{"compound": "V2B3", "space_group": "No. 63", "method": "SOGGA", "unit-cell volume (Z = 4) [Å³]": 162.0}
{"compound": "Ti5CoSi2", "space_group": "P-4m2", "method": "PBEsol", "unit-cell volume [Å³]": 111.9, "number of atoms in the cell": 8, "volume per atom [Å³]": 13.99}